DFT results

At the HSE06 level, Sr3Te2S [P-3m1, No. 164] shows an ε_∞ of 5.03, a refraction index of 2.24, a birefringence magnitude of 0.014, an optical reflectivity at photon energies below E_g of 0.147 and a high-frequency polarizability α_∞ of 27.5 Å³ per formula unit.
At the r2SCAN level, SrP3 [C2/m, No. 12] shows an ε_∞ of 9.59, an ε_0 − ε_∞ of 5.13, a refraction index of 3.10, a birefringence magnitude of 0.374, an optical reflectivity at photon energies below E_g of 0.262 and a high-frequency polarizability α_∞ of 15.9 Å³ per formula unit.
According to r2SCAN, Mg2InTaN4 [I-42m, No. 121] has an ε_∞ of 5.28, an ε_0 − ε_∞ of 4.57, a refraction index of 2.30, a birefringence magnitude of 0.184, an optical reflectivity at photon energies below E_g of 0.155 and a high-frequency polarizability α_∞ of 15.4 Å³ per formula unit.
At the r2SCAN level, monoclinic zirconium tetrafluoride shows an ε_∞ of 2.71, an ε_0 − ε_∞ of 9.91, a refraction index of 1.65, a birefringence magnitude of 0.056, an optical reflectivity at photon energies below E_g of 0.060 and a high-frequency polarizability α_∞ of 5.32 Å³ per formula unit. In the lab, ZrF4 (C2/c) shows a refractive index of 1.59 (monoclinic, at 589 nm, single value).
At the HSE06 level, YInTeO6 [P-31c, No. 163] shows an ε_∞ of 3.54, a refraction index of 1.88, a birefringence magnitude of 0.103, an optical reflectivity at photon energies below E_g of 0.094 and a high-frequency polarizability α_∞ of 13.0 Å³ per formula unit.
According to HSE06, HgI2-type zinc chloride has an ε_∞ of 2.95, a refraction index of 1.72, a birefringence magnitude of 0.058, an optical reflectivity at photon energies below E_g of 0.070 and a high-frequency polarizability α_∞ of 6.65 Å³ per formula unit. When ZnCl2 (uniaxial) is measured, the refractive index is 1.687 (at 589 nm, single value).
At the r2SCAN level, La6MgSn2S14 [P3, No. 143] shows an ε_∞ of 6.45, an ε_0 − ε_∞ of 11.3, a refraction index of 2.54, a birefringence magnitude of 0.020, an optical reflectivity at photon energies below E_g of 0.189 and a high-frequency polarizability α_∞ of 86.8 Å³ per formula unit.
According to HSE06, Ca2ZrVO6 [P21/c, No. 14] has an ε_∞ of 4.73, a refraction index of 2.17, a birefringence magnitude of 0.055, an optical reflectivity at photon energies below E_g of 0.137 and a high-frequency polarizability α_∞ of 15.7 Å³ per formula unit.
At the r2SCAN level, ZnGaON [Pmc21, No. 26] shows an ε_∞ of 4.93, an ε_0 − ε_∞ of 5.16, a refraction index of 2.22, a birefringence magnitude of 0.045, an optical reflectivity at photon energies below E_g of 0.144 and a high-frequency polarizability α_∞ of 6.30 Å³ per formula unit.
According to r2SCAN+rVV10 and HSE06, BaN [C2/m] has an ε_∞ of 7.16, an ε_0 − ε_∞ of 15.4, a refraction index of 2.68, a birefringence magnitude of 0.374, an optical reflectivity at photon energies below E_g of 0.208 and a high-frequency polarizability α_∞ of 7.70 Å³ per formula unit.
At the HSE06 level, SrCo4O8 [C2/m, No. 12] shows an ε_∞ of 5.23, a refraction index of 2.29, a birefringence magnitude of 0.893, an optical reflectivity at photon energies below E_g of 0.153 and a high-frequency polarizability α_∞ of 22.4 Å³ per formula unit.
At the r2SCAN level, samarium aluminate perovskite (on the r2SCAN+rVV10 structure) shows an ε_∞ of 4.10.